Ca4Ag3Bi8 in P-4m2 was studied in r2SCAN+rVV10, where its average net Bader charge per Ca atom equals 1.37 e, its average net Bader charge per Ag atom equals -0.42 e and its average net Bader charge per Bi atom equals -0.53 e.

Within r2SCAN+rVV10, La8P3S5 in R-3m is found to have an average net Bader charge per La atom of 1.64 e, an average net Bader charge per P atom of -1.85 e and an average net Bader charge per S atom of -1.51 e.

Within r2SCAN, RbAg(NO3)2 in P21/c is found to have an average net Bader charge per Rb atom of 0.91 e, an average net Bader charge per Ag atom of 0.78 e, an average net Bader charge per N atom of 0.89 e and an average net Bader charge per O atom of -0.58 e.

Ti3NbGa2 in P4/mmm was studied in r2SCAN, where its average net Bader charge per Ti atom equals 0.96 e, its average net Bader charge per Nb atom equals -0.62 e and its average net Bader charge per Ga atom equals -1.13 e.

Na3VOS3 in Pnma was studied in r2SCAN, where its average net Bader charge per Na atom equals 0.88 e, its average net Bader charge per V atom equals 1.81 e, its average net Bader charge per O atom equals -1.07 e and its average net Bader charge per S atom equals -1.12 e.

Within r2SCAN, Ag2Au4Zn9 in P-3m1 is found to have an average net Bader charge per Ag atom of -0.02 e, an average net Bader charge per Au atom of -0.81 e and an average net Bader charge per Zn atom of 0.36 e.

Within r2SCAN, BaPd2Sn in Pmmn is found to have an average net Bader charge per Ba atom of 1.31 e, an average net Bader charge per Pd atom of -0.70 e and an average net Bader charge per Sn atom of 0.09 e.

Within r2SCAN+U, NaAgPuCl6 in P-31c is found to have an average net Bader charge per Na atom of 0.88 e, an average net Bader charge per Ag atom of 0.70 e, an average net Bader charge per Pu atom of 2.28 e and an average net Bader charge per Cl atom of -0.64 e.

ScMgPd in I4mm was studied in r2SCAN, where its average net Bader charge per Sc atom equals 1.41 e, its average net Bader charge per Mg atom equals 1.29 e and its average net Bader charge per Pd atom equals -2.69 e.

LiPaIr in P4/nmm was studied in r2SCAN, where its average net Bader charge per Li atom equals 0.84 e, its average net Bader charge per Pa atom equals 1.43 e and its average net Bader charge per Ir atom equals -2.27 e.

Within r2SCAN+rVV10, RbK5Cl6 in C2/m is found to have an average net Bader charge per Rb atom of 0.84 e, an average net Bader charge per K atom of 0.85 e and an average net Bader charge per Cl atom of -0.85 e.

SrPdAl11 in C2/m was studied in r2SCAN, where its average net Bader charge per Sr atom equals 1.27 e, its average net Bader charge per Pd atom equals -2.60 e and its average net Bader charge per Al atom equals 0.12 e.

Within r2SCAN, Y11Zn4Al9 in Cmmm is found to have an average net Bader charge per Y atom of 1.40 e, an average net Bader charge per Zn atom of -1.42 e and an average net Bader charge per Al atom of -1.08 e.

SrPuIrO6 in P-31c was studied in r2SCAN+U, where its average net Bader charge per Sr atom equals 1.70 e, its average net Bader charge per Pu atom equals 2.56 e, its average net Bader charge per Ir atom equals 2.06 e and its average net Bader charge per O atom equals -1.05 e.

La2PuTaN5 in Cmc21 was studied in r2SCAN, where its average net Bader charge per La atom equals 1.90 e, its average net Bader charge per Pu atom equals 1.99 e, its average net Bader charge per Ta atom equals 2.41 e and its average net Bader charge per N atom equals -1.64 e.

Sc12C5O in C2/m was studied in r2SCAN, where its average net Bader charge per Sc atom equals 1.15 e, its average net Bader charge per C atom equals -2.38 e and its average net Bader charge per O atom equals -1.55 e.

Within r2SCAN+U, Cs2NpO2F4 in C2/m is found to have an average net Bader charge per Cs atom of 0.93 e, an average net Bader charge per Np atom of 2.99 e, an average net Bader charge per O atom of -0.92 e and an average net Bader charge per F atom of -0.75 e.

Na3PaNp2N6 in C2/m was studied in r2SCAN, where its average net Bader charge per Na atom equals 0.84 e, its average net Bader charge per Pa atom equals 2.48 e, its average net Bader charge per Np atom equals 2.20 e and its average net Bader charge per N atom equals -1.57 e.

Cu3Ag3Zn2 in Amm2 was studied in r2SCAN, where its average net Bader charge per Cu atom equals -0.01 e, its average net Bader charge per Ag atom equals -0.19 e and its average net Bader charge per Zn atom equals 0.30 e.

Within r2SCAN, HfNbCN in R3m is found to have an average net Bader charge per Hf atom of 2.09 e, an average net Bader charge per Nb atom of 1.82 e, an average net Bader charge per C atom of -2.06 e and an average net Bader charge per N atom of -1.85 e.

Within r2SCAN, L12 YbIn3 is found to have an average net Bader charge per Yb atom of 1.26 e and an average net Bader charge per In atom of -0.42 e.

Within r2SCAN, Zr5Cu4Zn in P4/mmm is found to have an average net Bader charge per Zr atom of 1.22 e, an average net Bader charge per Cu atom of -1.25 e and an average net Bader charge per Zn atom of -1.08 e.

Within r2SCAN, Li4CuNBr2 in Immm is found to have an average net Bader charge per Li atom of 0.89 e, an average net Bader charge per Cu atom of 0.23 e, an average net Bader charge per N atom of -1.91 e and an average net Bader charge per Br atom of -0.93 e.

Cs2Li2PuTe4 in C2/m was studied in r2SCAN+rVV10, where its average net Bader charge per Cs atom equals 0.76 e, its average net Bader charge per Li atom equals 0.87 e, its average net Bader charge per Pu atom equals 1.65 e and its average net Bader charge per Te atom equals -1.23 e.

Within r2SCAN+rVV10, Y8Ge3Te4Se in R-3m is found to have an average net Bader charge per Y atom of 1.72 e, an average net Bader charge per Ge atom of -2.16 e, an average net Bader charge per Te atom of -1.43 e and an average net Bader charge per Se atom of -1.56 e.

Within r2SCAN, Pd5Cu2Ag2 in P-1 is found to have an average net Bader charge per Pd atom of -0.14 e, an average net Bader charge per Cu atom of 0.26 e and an average net Bader charge per Ag atom of 0.09 e.

La2CdCl8 in C2/m was studied in r2SCAN+rVV10, where its average net Bader charge per La atom equals 2.11 e, its average net Bader charge per Cd atom equals 1.23 e and its average net Bader charge per Cl atom equals -0.68 e.

Within r2SCAN, Sr2NiIr3Si4 in P-4m2 is found to have an average net Bader charge per Sr atom of 1.38 e, an average net Bader charge per Ni atom of -0.24 e, an average net Bader charge per Ir atom of -1.90 e and an average net Bader charge per Si atom of 0.80 e.

Y2Co in C2/m was studied in r2SCAN, where its average net Bader charge per Y atom equals 1.04 e and its average net Bader charge per Co atom equals -2.07 e.

Bi5Ga2O12 in C2/m was studied in r2SCAN, where its average net Bader charge per Bi atom equals 2.14 e, its average net Bader charge per Ga atom equals 1.99 e and its average net Bader charge per O atom equals -1.22 e.

Within r2SCAN, La2Ti2O7 in P21 is found to have an average net Bader charge per La atom of 2.20 e, an average net Bader charge per Ti atom of 2.30 e and an average net Bader charge per O atom of -1.29 e.

Ca2Rh4AgSb3 in P-4m2 was studied in r2SCAN, where its average net Bader charge per Ca atom equals 1.45 e, its average net Bader charge per Rh atom equals -0.74 e, its average net Bader charge per Ag atom equals -0.15 e and its average net Bader charge per Sb atom equals 0.07 e.